First-principles data

1. MgZrN2 in R-3m: DFT (PBEsol) volume of the conventional unit cell (hexagonal axes, 12 atoms) 135.7 Å³
2. ZnCdO2 in P4/mmm: DFT (PBEsol) volume of the conventional unit cell 45.97 Å³, number of formula units Z 1
3. Sr2LuAsO6 in C2/m: r2SCAN meta-GGA volume of the conventional unit cell (Z = 2) 252.2 Å³
4. β-GaAlO3: r2SCAN meta-GGA volume of the conventional unit cell 196.8 Å³, number of atoms in the cell 20, volume per atom 9.840 Å³